compound  symmetry  theory  result
Sr₄CuAg₃  Pmm2  r2SCAN  cell volume V 246.5 Å³; number of atoms in the cell 8
FeIr₃  P4/mmm  TM  cell volume V (4 atoms) 54.01 Å³
RuNiAl₂  P4/mmm  PBEsol  cell volume V (Z = 1) 50.48 Å³; volume per atom 12.62 Å³
CuVF₆  P1̄  r2SCAN  cell volume V (Z = 1) 96.64 Å³